First-principles data

Formula	Space group	System	Theory	Valence band maximum below the vacuum level [eV]	measured
FeRh₂S₄ (iron rhodium sulfide)	Fd-3m, #227	(111) surface plane, terminated by Rh over Fe, from the bulk band edges	hybrid DFT (HSE06)	4.43	-
ordered RuTe₁.₅Se₀.₅	P2₁, #4	(001) surface plane	DFT (r2SCAN)	5.10	-
hexagonal GaTe	P6₃/mmc, #194	(0001) surface plane, terminated by Te over Ga, from the bulk band edges	hybrid DFT (HSE06)	4.85	GaTe (C2/m): surface ionisation energy 4.95 eV
SnSiS3	P21/c	(010) surface, ending in Sn over S and S, from the bulk band edges	hybrid DFT (HSE06)	5.27	-
MnMoTeO₆	P2₁2₁2, #18	(013) surface plane, terminated by half a layer of O over half a layer of Te, O (out of MnO₂), half a layer of O, Mo, half a layer of O, half a layer of O, half a layer of O, MnO (out of MnO₂), half a layer of Te, MnO₂, half a layer of O and Mo, from the bulk band edges	hybrid DFT (HSE06)	6.71	-
low-temperature argyrodite Cu₈GeS₆	-	(110) surface plane	DFT (r2SCAN)	5.13	-
6H-PbI₂	-	2D slab, 1 monolayer	DFT (LDA)	6.57	-
Ga₂SSeTe	Cc, #9	(010) surface plane, slab thickness = 6.9 Å	hybrid DFT (HSE06)	6.00	-